Simulation summary

* Bi0.467Sb1.533Te3 (R-3m), random alloy: HSE band gap from the valence band maximum to the conduction band edge near k = (0, 0.07, 1.04) 0.65 eV, band gap from the valence band maximum to the conduction band edge near k = (0.07, 0.07, 0) 0.74 eV, Ec(k) − E_VBM at zone-boundary k = (0.5, 0, 0.5) 0.76 eV, band gap from the valence band maximum to the conduction band edge near k = (0.23, 0, 0.8) 0.86 eV